First-principles data

According to GFN1-xTB (tight binding), hexagonal SiSn (space group P6$_3$mc) has a cell volume V of 110.0 Å³, a number of formula units Z of 2 and a volume per atom of 27.51 Å³. According to r2SCAN meta-GGA, orthorhombic Ru$_2$NbCN$_2$ (space group Amm2) has a cell volume V (Z = 2) of 122.3 Å³. According to HSE06+D3, Cs10As2S3 (space group P4/mmm) has a cell volume V (15 atoms) of 602.8 Å³ and a volume per atom of 40.19 Å³. At the GGA-PBEsol level, Mg3CoF8 (space group Cmmm) shows a cell volume V of 264.8 Å³, a number of formula units Z of 2 and a volume per atom of 11.03 Å³. At the AM05 level, monoclinic Bi$_2$HgInAs$_2$ (space group Pm) shows a cell volume V of 156.9 Å³, a number of formula units Z of 1 and a volume per atom of 26.15 Å³. At the GGA-PBE level, orthorhombic BaCsBr$_3$ (space group Cmcm) shows a cell volume V of 907.0 Å³ and a number of formula units Z of 4. At the r2SCAN+rVV10 level, cubic SnNi$_2$Mg$_3$ (space group Fd$\bar{3}$m) shows a cell volume V (96 atoms) of 1613 Å³ and a volume per atom of 16.80 Å³. At the r2SCAN meta-GGA level, tetragonal Pd$_2$RbP$_2$ (space group I4/mmm) shows a cell volume V of 228.0 Å³ and a number of atoms in the cell of 10. According to GGA-PBEsol, cubic PtSe$_2$ (space group Fd$\bar{3}$m) has a cell volume V of 1131 Å³ and a number of atoms in the cell of 48. According to HSE06 hybrid DFT, monoclinic Sb$_2$O$_5$ (space group C2/c) has a cell volume V of 348.0 Å³ and a number of formula units Z of 4. According to PBE+D3(BJ), NbMo2S6 (space group Cm) has a cell volume V (18 atoms) of 311.7 Å³ and a volume per atom of 17.32 Å³. According to GGA-PBEsol, monoclinic LuYSrF$_8$ (space group C2) has a cell volume V (Z = 2) of 282.5 Å³. According to rev-vdW-DF2, trigonal Sn$_3$Mo$_2$S$_6$Se$_4$ (space group P3m1) has a cell volume V of 329.4 Å³ and a number of formula units Z of 1. According to GAM, MgPd3Pt2 (space group P-3m1) has a cell volume V of 97.15 Å³, a number of formula units Z of 1 and a volume per atom of 16.19 Å³. At the GGA-PBEsol level, wurtzite InN (space group P63mc) shows a cell volume V of 61.65 Å³ and a number of formula units Z of 2. According to r2SCAN+U, tetragonal Li$_4$Ge$_9$O$_{20}$ (space group I4$_1$/a) has a cell volume V of 1474 Å³ and a number of atoms in the cell of 132. According to DFT-LDA, LuHfN (space group P-6m2) has a cell volume V (Z = 2) of 94.55 Å³ and a volume per atom of 15.76 Å³. At the PBE+D3(BJ) level, hexagonal MoWS$_4$ (space group P$\bar{6}$m2) shows a cell volume V of 104.0 Å³, a number of atoms in the cell of 6 and a volume per atom of 17.34 Å³. According to PET-OMat-S (machine-learned potential), trigonal NbMnP$_2$ (space group P$\bar{3}$m1) has a cell volume V of 58.90 Å³, a number of formula units Z of 1 and a volume per atom of 14.73 Å³. At the r2SCAN0 level, rock-salt TmAs (space group Fm-3m) shows a cell volume V of 186.5 Å³ and a number of atoms in the cell of 8. At the PET-OMAD-S (machine-learned potential) level, rhombohedral GaIn$_3$As$_4$ (space group R3m) shows a cell volume V (hexagonal axes) of 645.7 Å³ and a number of atoms in the cell of 24. According to GGA-PBEsol, Au3CuIn2 (space group P4mm) has a cell volume V of 106.2 Å³ and a number of atoms in the cell of 6. According to GGA-PBEsol, tetragonal Na$_2$PoI$_6$ (space group I4/m) has a cell volume V (Z = 2) of 717.1 Å³. At the AM05 level, hexagonal Au$_2$B (space group P6$_3$/mmc) shows a cell volume V of 84.06 Å³ and a number of atoms in the cell of 6. According to MS1, hexagonal InHf$_3$ (space group P6$_3$/mmc) has a cell volume V (8 atoms) of 169.5 Å³. According to r2SCAN meta-GGA, orthorhombic NiCrSi (space group Pnma) has a cell volume V of 147.5 Å³ and a number of atoms in the cell of 12. At the GGA-PBEsol level, orthorhombic Pd$_2$TiMg (space group Cmmm) shows a cell volume V (Z = 4) of 248.6 Å³. According to PET-MAD-S 1.6 (machine-learned potential), rhombohedral Sn$_2$BiKO$_6$ (space group R3) has a cell volume V (hexagonal axes) of 405.7 Å³, a number of atoms in the cell of 30 and a volume per atom of 13.52 Å³. At the r2SCAN meta-GGA level, monoclinic InZnAgSe$_3$ (space group Cm) shows a cell volume V of 314.2 Å³ and a number of atoms in the cell of 12. According to GGA-PBEsol, tetragonal Hf$_2$GaRbO$_6$ (space group P4/mmm) has a cell volume V (10 atoms) of 143.4 Å³ and a volume per atom of 14.34 Å³. At the r2SCAN meta-GGA level, tetragonal HgNa$_2$S$_2$ (space group I4/mmm) shows a cell volume V of 257.7 Å³ and a number of atoms in the cell of 10. At the r2SCAN meta-GGA level, TaH3As2O9 (space group Cc) shows a cell volume V of 682.2 Å³, a number of formula units Z of 4 and a volume per atom of 11.37 Å³.